First-principles data

Task: estimate the r2SCAN+rVV10 result for C9H13NO5 in P-1.
Answer: volume 8.6 Å³/atom

Task: estimate the r2SCAN+rVV10 result for Ba2Ce3S8 in C2/m.
Answer: volume 31.0 Å³/atom

Q: What does r2SCAN+rVV10 give for AgGa5Se8 in P-42m?
A: The volume is 24.5 Å³/atom.

Task: estimate the HSE result for MgPb2SnTe4 in P2/m.
Answer: volume 31.8 Å³/atom

Task: estimate the r²SCAN result for intermetallic TiPt₆Ga in No. 123.
Answer: volume 15.0 Å³/atom

Q: What does r²SCAN give for intermetallic HfTiNi₂Sn₂ in No. 6?
A: The volume is 18.0 Å³/atom.

Task: estimate the r²SCAN result for TiMoN in I41md.
Answer: volume 12.0 Å³/atom

Task: estimate the r²SCAN result for Zr₆GaN (zirconium gallium nitride) in No. 148.
Answer: volume 19.8 Å³/atom

Q: What does r²SCAN give for Nb₄MnSi₃ (niobium manganese silicide) in No. 140?
A: The volume is 15.3 Å³/atom.

Task: estimate the SevenNet-l3i5 (machine-learned potential) result for Ta₆C₅ (tantalum carbide) in No. 12 (-1% biaxial strain in the (001) plane).
Answer: volume 12.1 Å³/atom

Task: estimate the r²SCAN result for Ta3W5 in P4/mmm.
Answer: volume 16.6 Å³/atom

Task: estimate the HSE06+D3 result for Sc2SeS2 in R-3m.
Answer: volume 21.3 Å³/atom

Q: What does r2SCAN+rVV10 give for K₃Sr₂USe₆ (potassium strontium uranium selenide) in No. 12?
A: The volume is 31.0 Å³/atom.

Q: What does SevenNet-l3i5 (machine-learned potential) give for CoGaGe (cobalt gallium germanide) in No. 216?
A: The volume is 15.2 Å³/atom.

Task: estimate the MACE-MPA-0 (machine-learned potential) result for HfNi₂B₂ (hafnium nickel boride) in No. 69.
Answer: volume 10.2 Å³/atom

Q: What does HSE give for CdCoF5 in Immm (spins alternating (110) planes)?
A: The volume is 14.4 Å³/atom.

Q: What does GGA-PBEsol give for Sb₃S₃O in No. 176?
A: The volume is 23.4 Å³/atom.

Q: What does LAK give for Ga2PN in P4/mmm (+2.4% biaxial strain in the (001) plane)?
A: The volume is 14.1 Å³/atom.

Task: estimate the MACE-MPA-0 (machine-learned potential) result for CuZn₂P₂O₈ in No. 2 (-1.2% biaxial strain in the (100) plane).
Answer: volume 11.5 Å³/atom

Task: estimate the HSE result for intermetallic HfTi₂Ga₄ in No. 71.
Answer: volume 16.4 Å³/atom

Q: What does GGA-PBEsol give for intermetallic TiW₄ in No. 69?
A: The volume is 15.7 Å³/atom.

Task: estimate the GGA-PBEsol result for TlK₂InCl₄ (thallium potassium indium chloride) in No. 10.
Answer: volume 31.0 Å³/atom

Q: What does r²SCAN give for intermetallic Y₃Ag₄Zn₂ in No. 38?
A: The volume is 21.2 Å³/atom.

Task: estimate the HSE result for intermetallic BaLaPd₂Ga₂ in No. 164.
Answer: volume 25.1 Å³/atom